First-principles data

According to HSE, trigonal NiPtO₄ (#164) (1:1 superlattice) (remark: doubtful: it includes the strain energy of another functional's geometry) has an E_f of -0.46 eV atom⁻¹.
At the r²SCAN+U level, orthorhombic Fe₆OF₁₁ (#38) shows a calculated band gap Eg of 0.53 eV.